Simulation summary

With r2SCAN with HSE06 band edges, we obtain for Ti in contact with AlN (0001) (remark: this method failed its lab check) an electron injection barrier of 2.84 eV and a hole injection barrier of 2.77 eV.
Calculations on Pa-3 CoS2(100) on Pnma Sb2S3(100) with r2SCAN+rVV10 with HSE06 band edges (remark: this method failed a lab check: a barrier's change between two metals on one substrate) yield an electron injection barrier of 0.49 eV and a hole injection barrier of 1.29 eV.
Calculations on Cl as an interstitial at the interface of Ti3SiC2(0001) on 4H-SiC(0001) (3.05×10¹⁴ per cm²) with HSE06 (remark: the cell has a built-in field; a lone dopant may differ; an idealized interface; the same calculation in r2SCAN failed its lab check on Si and Ge) yield an electron SBH of 0.76 eV and a Schottky barrier height to p-type material, φ_Bp of 2.37 eV.
Calculations on Mo(110) on Li2O(111) (antifluorite structure) with r2SCAN+rVV10 with HSE06 band edges yield an electron injection barrier of 4.49 eV.
Calculations on Si(001)/NiSi(001) heterointerface with P atoms occupying Si sites (1.12×10¹⁴ cm⁻²) with r2SCAN (remark: an idealized interface; this method failed its lab check) yield an electron SBH of 0.53 eV and a Schottky barrier height to p-type material, φ_Bp of 0.25 eV.
With r2SCAN with HSE06 band edges, we obtain for Mo in contact with AlAs (001) (remark: this method failed a lab check: a barrier's change between two contacts on one III–V crystal; this method failed a lab check: a barrier's change between two nitrides or other such compounds on Si or Ge) an electron injection barrier of 0.84 eV and a hole injection barrier of 1.16 eV.
Calculations on Fm3̄m TaN (100)/Pnma YF₃ (010) with r2SCAN+rVV10 with HSE06 band edges (remark: this method failed a lab check: a barrier's change between two metals on one substrate) yield an electron injection barrier of 2.16 eV and a hole injection barrier of 8.15 eV.
With r2SCAN+rVV10 with HSE06 band edges, we obtain for Ga (010) bonded to Sc₂O₃ (110) an electron injection barrier of 2.15 eV.